Computed values

tetragonal ordered SrTe0.8Se0.2 in I4/mmm, No. 139; r²SCAN+rVV10; nearest neighbours (Sr–Se): 3.15 Å; nearest neighbours (Sr–Te): 3.26 Å
hexagonal Ba3LaRuIrO9 in P6_3mc, No. 186; r2SCAN; nearest neighbours (Ru–O): 1.91 Å; nearest neighbours (Ir–O): 1.95 Å; nearest neighbours (La–O): 2.30 Å; nearest neighbours (Ba–O): 2.80 Å
monoclinic DyEr2In3Te6 in C2/m, No. 12; r²SCAN+rVV10; nearest neighbours (Er–Te): 3.05 Å; nearest neighbours (Dy–Te): 3.07 Å; nearest neighbours (In–Te): 3.36 Å
tetragonal ScMgZr2 in P4/mmm, No. 123; r2SCAN; nearest neighbours (Mg–Mg): 3.17 Å; nearest neighbours (Sc–Sc): 3.17 Å; nearest neighbours (Zr–Zr): 3.17 Å
tetragonal BaPtGe2Si in I4mm, No. 107; r2SCAN; nearest neighbours (Pt–Si): 2.44 Å; nearest neighbours (Pt–Ge): 2.56 Å; nearest neighbours (Ba–Ge): 3.36 Å
orthorhombic ordered ScGa2.5Al0.5 in Pbam, No. 55; r2SCAN; nearest neighbours (Ga–Al): 2.84 Å; nearest neighbours (Sc–Ga): 2.86 Å
Ba2Pt3CuGa4 in P-4m2; r2SCAN; nearest neighbours (Cu–Ga): 2.55 Å; nearest neighbours (Pt–Ga): 2.55 Å; nearest neighbours (Ba–Pt): 3.39 Å
stenonite (Sr2Al(CO3)F5); r2SCAN; nearest neighbours (C–O): 1.28 Å; nearest neighbours (Al–F): 1.79 Å; nearest neighbours (Sr–F): 2.45 Å